* Y2PdAg (P4/mmm): DFT (r2SCAN) reflectivity for light of wavelength 450 nm 31 %, reflectivity for light of wavelength 550 nm 46 %, reflectivity for light of wavelength 633 nm 49 %, reflectivity for light of wavelength 650 nm 49 %
* CoPt2Te6 (C2/m): r2SCAN+rVV10 reflectivity for light of wavelength 450 nm 45 %, reflectivity for light of wavelength 550 nm 47 %, reflectivity for light of wavelength 633 nm 47 %, reflectivity for light of wavelength 650 nm 46 %
* Au2BaLaSb2 (P63/mmc): r2SCAN+rVV10 reflectivity for light of wavelength 450 nm 42 %, reflectivity for light of wavelength 550 nm 40 %, reflectivity for light of wavelength 633 nm 39 %, reflectivity for light of wavelength 650 nm 41 %
* Ir2AgSn4 (R-3m): DFT (r2SCAN) reflectivity for light of wavelength 450 nm 48 %, reflectivity for light of wavelength 550 nm 50 %, reflectivity for light of wavelength 633 nm 51 %, reflectivity for light of wavelength 650 nm 52 %